Ti2Pt2Pd2InAl (space group P-4m2) was studied in r²SCAN, where its cell volume equals 126.0 Å³ and its number of formula units Z equals 1.

Within PBEsol, the Ca-Rh-Ga compound CaRh3Ga2 (space group P6/mmm) is found to have a cell volume (6 atoms) of 101.2 Å³ and a volume per atom of 16.86 Å³.

Within r²SCAN, the Mg-Pt-Zn compound MgPt2Zn6 (space group C2/m) is found to have a cell volume (18 atoms) of 257.6 Å³.

ilmenite-type LiNbO3 (space group R-3) was studied in HSE06, where its cell volume (hexagonal axes) equals 334.5 Å³, its number of atoms in the cell equals 30 and its volume per atom equals 11.15 Å³.

Ag2HgSnS3Se (space group P1) was studied in PBEsol, where its cell volume (Z = 1) equals 198.1 Å³.

Within PET-MAD-S 1.6+D3(BJ) (machine-learned potential), SnGeSSe3 (space group P3m1) is found to have a cell volume of 141.4 Å³ and a number of formula units Z of 1.

Within HSE06, rubidium strontium cadmium arsenide (Rb2SrCdAs2) (space group P-4m2) is found to have a cell volume of 203.4 Å³, a number of formula units Z of 1 and a volume per atom of 33.90 Å³.

Within LDA, α′-Ag3In (space group Pm-3m) is found to have a cell volume of 69.29 Å³, a number of atoms in the cell of 4 and a volume per atom of 17.32 Å³.